Computed values

When In5P2As2Sb in Imm2 is calculated with GFN1-xTB (tight binding), the unit-cell volume is 569.2 Å³ and the number of formula units Z is 2.
When Pt3Al in Fm-3m is calculated with r2SCAN, the unit-cell volume (Z = 4) is 241.6 Å³ and the volume per atom is 15.10 Å³.
We ran r2SCAN on NaYZn2F8 in I422 and found that its unit-cell volume (Z = 2) is 294.2 Å³.
When Nb2Ti3V4 in P-3m1 is calculated with HISS, the unit-cell volume (Z = 1) is 139.5 Å³.